Q: What does HSE06 + SOC give for rhombohedral Bi in R-3m?
A: The electrical conductivity per relaxation time σ/τ of the undoped material at 300 K is 5.5 ×10¹⁸ per Ω m s, the electrical conductivity per relaxation time σ/τ of the undoped material at 600 K is 10 ×10¹⁸ per Ω m s and the electrical conductivity per relaxation time σ/τ of the undoped material at 900 K is 19 ×10¹⁸ per Ω m s.

Q: What does r2SCAN give for the (31-1) surface of Ca2ScTaN4 in P2/m (ending in Ca2ScTaN4 over Ca2ScTaN4, from the bulk band edges)?
A: The valence band maximum below the vacuum level is 2.98 eV.

Q: What does r²SCAN+rVV10 give for hexagonal GeSb₂Te₄?
A: The crystal density is 6.33 g cm⁻³, the energy above the lowest-energy combination of other phases is 8 meV per atom and the cohesive energy is 2.91 eV atom⁻¹.
When it is measured, the density is 6.467 g/cm³ (stable, layered, calculated from lattice parameters).

Task: estimate the r2SCAN result for La₂O₅Se in Pc.
Answer: V/N 16.9 Å3/atom

Task: estimate the HSE06 result for the (010) surface of Zr2TiN2 in C2/m (9.2 Å film) (remark: doubtful: it includes the strain energy of another functional's geometry).
Answer: γ_surf 1.70 J/m²

Task: estimate the r²SCAN+rVV10 result for a TaIr₃(111)/K₂Pt(111) stack (remark: this method failed a lab check: work of separation).
Answer: interface separation energy 1.87 J/m²

Q: What does r2SCAN give for YPtGa2 in Cmcm?
A: The λ at the reflectance dip is 460 nm and the dip reflectance is 46 %.

Task: estimate the HSE06 result for Cr3Ge in Pm-3n.
Answer: V/N 11.5 Å3/atom

Task: estimate the r²SCAN with HSE06 band edges result for a film of ErAu₂ on β-Ga₂O₃(100) (remark: this method failed its lab check; 4f levels left out).
Answer: φBn 0.09 eV and φBp 4.10 eV

Task: estimate the r2SCAN result for Ag₃PdCa₆ in P2₁/m.
Answer: Ca 3d partial density of states at the Fermi level per eV per Ca atom 0.49, Pd 4d partial density of states at the Fermi level per eV per Pd atom 0.082 and Ag 4d partial density of states at the Fermi level per eV per Ag atom 0.025

Q: What does r2SCAN give for Co2ZnGa in P4/mmm?
A: The maximum spin moment within an atomic sphere is 1.16 Bohr magnetons.

Task: estimate the r²SCAN with HSE06 band edges result for a Fe substitutional on Ti in Ti₃Ba₄O₁₀ in Fmm2 (growth environment most conducive to this defect, lattice site 8c (0, 0.14, 0.49)).
Answer: defect formation energy of the -1 charge state for EF at the valence band edge 2.04 eV

Task: estimate the r2SCAN result for the (013) facet of RuTi₃ in Immm.
Answer: γ_surf 2.28 J/m²

Q: What does r2SCAN give for WV₂ZrN₂ in P2₁/m?
A: The V/N is 11.8 Å3/atom.

Task: estimate the r²SCAN+rVV10 result for Ta₂S₈At in I422.
Answer: NN S–S separation 2.13 Å, first-neighbor distance r(Ta–S) 2.46 Å and first-neighbor distance r(S–At) 3.23 Å

Task: estimate the r2SCAN result for Cu₄IrTi in F-43m.
Answer: crystal density 11.00 g cm⁻³, mean nearest-neighbour distance 2.497 Å, lattice parameter a 6.684 Å and Ir-site bond length averaged over the 16 nearest neighbours 2.801 Å

Q: What does r²SCAN+rVV10 give for WCu₂Te₄ in P-42m?
A: The mean net atomic charge of Cu from Bader analysis is 0.15 e, the mean net atomic charge of W from Bader analysis is 0.88 e and the mean net atomic charge of Te from Bader analysis is -0.29 e.

Q: What does r2SCAN give for Nb7B4C4 in Immm?
A: The enthalpy of formation is -0.76 eV atom⁻¹.

Task: estimate the HSE06 result for a (100) film of SrB₂C₂ (film thickness ca. 8 Å, Miller indices {110} referred to the underlying tetragonal lattice).
Answer: electron affinity 3.23 eV

Q: What does r2SCAN give for Ga₂Ni₂CaB in P4/mmm?
A: The ε2 at 0.5 eV excluding the intraband (Drude) term is 44, the ε2 at 0.75 eV excluding the intraband (Drude) term is 19, the ε2 at 1 eV excluding the intraband (Drude) term is 20, the ε2 at 1.25 eV excluding the intraband (Drude) term is 25, the ε2 at 1.5 eV excluding the intraband (Drude) term is 12 and the ε2 at 2 eV excluding the intraband (Drude) term is 13.

Task: estimate the MACE-MPA-0 (machine-learned potential) result for MoTaNb₄ in P-3m1.
Answer: V/N 17.8 Å3/atom

Task: estimate the SevenNet-0 (machine-learned potential) result for CdNi₄Yb in F-43m ((111) in-plane biaxial strain of -2%).
Answer: lowest optical phonon frequency at Γ (imaginary shown as negative) 98.23 cm-1

Q: What does HSE06 give for PtMnSe₂S₂ in P2₁/m ((2+2) SL)?
A: The calculated band gap Eg is 0.00 eV.

Q: What does r2SCAN give for Mg₅SrP₄ in P-3m1?
A: The C11 is 116 GPa, the C12 is 50.1 GPa, the C13 is 29.7 GPa, the C33 is 110 GPa, the C44 is 37.7 GPa and the C14 is -12.0 GPa.